DFT results

- Bi3InSn2Se8 (C2/m, no. 12), T = 300 K: r²SCAN+rVV10 median free path (heat carriers) 18 nm, median speed (heat carriers) 1.4 km/s, median lifetime (heat carriers) 11 ps
- BaMn(PO4)F2 (P21/c, no. 14), T = 300 K: r²SCAN+U median free path (heat carriers) 4.4 nm, median speed (heat carriers) 2.0 km/s, median lifetime (heat carriers) 2.5 ps
- Mg6CoMnO8 (P4/mmm), at 600 K: r²SCAN+U median free path (heat carriers) 49 nm, median speed (heat carriers) 5.1 km/s, median lifetime (heat carriers) 10 ps
- TaMoN (P4/nmm), at 600 K: r²SCAN median free path (heat carriers) 38 nm, median speed (heat carriers) 2.7 km/s, median lifetime (heat carriers) 14 ps
- K3DySi2O7 (P63/mcm, no. 193), T = 300 K: r²SCAN median free path (heat carriers) 9.9 nm, median speed (heat carriers) 3.1 km/s, median lifetime (heat carriers) 2.7 ps
- CaNb2O6 (Pbcn), at 300 K: r²SCAN median free path (heat carriers) 19 nm, median speed (heat carriers) 2.9 km/s, median lifetime (heat carriers) 6.4 ps
- MnFe2F6 (P42/mnm, no. 136), T = 300 K: r²SCAN+U median free path (heat carriers) 16 nm, median speed (heat carriers) 2.7 km/s, median lifetime (heat carriers) 5.1 ps
- CaYO(BO3) (Pnma, no. 62), T = 300 K: r²SCAN median free path (heat carriers) 22 nm, median speed (heat carriers) 3.1 km/s, median lifetime (heat carriers) 6.0 ps